{"formula": "AuIn2S3Cl", "sg": "R-3m", "xc": "DFT-r2SCAN", "occupied S 3p band center relative to the valence band maximum [eV]": -2.97, "number of electrons in occupied 3p states per Cl atom": 5.4, "occupied Cl 3p band center relative to the valence band maximum [eV]": -3.75}
{"formula": "magnesium cadmium indium selenide MgCdIn4Se8", "sg": "R3m", "xc": "r2SCAN+rVV10", "occupied Se 4p band center relative to the valence band maximum [eV]": -1.94}
{"formula": "rubidium tin sulfide Rb2SnS3", "sg": "C2/m", "xc": "r2SCAN+rVV10", "occupied S 3p band center relative to the valence band maximum [eV]": -1.14}
{"formula": "barium lanthanum copper selenide BaLaCuSe3", "sg": "Cmcm", "xc": "r2SCAN+rVV10", "occupied Cu 3d band center relative to the valence band maximum [eV]": -1.57, "number of electrons in occupied 4p states per Se atom": 5.0, "occupied Se 4p band center relative to the valence band maximum [eV]": -2.30}
{"formula": "rubidium copper plutonium chloride RbCuPuCl5", "sg": "C2/c", "xc": "r2SCAN+U", "occupied Pu 5f band center relative to the valence band maximum [eV]": -1.33, "number of electrons in occupied 3p states per Cl atom": 5.5, "occupied Cl 3p band center relative to the valence band maximum [eV]": -3.78}
{"formula": "thallium mercury tin selenide Tl2HgSnSe4", "sg": "I-42m", "xc": "r2SCAN+rVV10", "occupied Sn 5s band center relative to the valence band maximum [eV]": -8.30, "number of electrons in occupied 5p states per Sn atom": 2.1, "number of electrons in occupied 4p states per Se atom": 4.6, "occupied Se 4p band center relative to the valence band maximum [eV]": -2.47}
{"formula": "rubidium plutonium bromide Rb2PuBr6", "sg": "Fm-3m", "xc": "r2SCAN+U", "occupied Br 4p band center relative to the valence band maximum [eV]": -1.29}
{"formula": "OsSi4As4", "sg": "P1", "xc": "DFT-r2SCAN", "occupied As 4p band center relative to the valence band maximum [eV]": -3.73}
{"formula": "silver tin phosphide Ag3Sn5P6", "sg": "I-43m", "xc": "DFT-r2SCAN", "occupied P 3p band center relative to the valence band maximum [eV]": -3.35}
{"formula": "LaAgTeSe", "sg": "P21/c", "xc": "r2SCAN+rVV10", "occupied Te 5s band center relative to the valence band maximum [eV]": -11.10, "number of electrons in occupied 5p states per Te atom": 4.6, "occupied Te 5p band center relative to the valence band maximum [eV]": -2.47, "number of electrons in occupied 4p states per Se atom": 4.6, "occupied Se 4p band center relative to the valence band maximum [eV]": -2.69}
{"formula": "RbHo2Cu3S5", "sg": "Cmcm", "xc": "DFT-r2SCAN", "occupied S 3p band center relative to the valence band maximum [eV]": -3.41}
{"formula": "BiMnSe2Cl", "sg": "C2/m", "xc": "r2SCAN+rVV10", "occupied Se 4p band center relative to the valence band maximum [eV]": -2.96, "number of electrons in occupied 3p states per Cl atom": 5.6, "occupied Cl 3p band center relative to the valence band maximum [eV]": -3.58}
{"formula": "CmHBr2", "sg": "P63/mmc", "xc": "r2SCAN+rVV10", "occupied Br 4p band center relative to the valence band maximum [eV]": -2.25}
{"formula": "AgGa5Se4S4", "sg": "P-42m", "xc": "DFT-r2SCAN", "occupied Se 4p band center relative to the valence band maximum [eV]": -2.93, "number of electrons in occupied 3p states per S atom": 4.5, "occupied S 3p band center relative to the valence band maximum [eV]": -4.06}
{"formula": "rubidium lithium cerium telluride Rb2Li2CeTe4", "sg": "C2/m", "xc": "r2SCAN+rVV10", "occupied Te 5s band center relative to the valence band maximum [eV]": -9.58, "number of electrons in occupied 5p states per Te atom": 4.8, "occupied Te 5p band center relative to the valence band maximum [eV]": -1.17}
{"formula": "barium indium selenide Ba3In2Se6", "sg": "C2/c", "xc": "r2SCAN+rVV10", "occupied Se 4p band center relative to the valence band maximum [eV]": -1.46}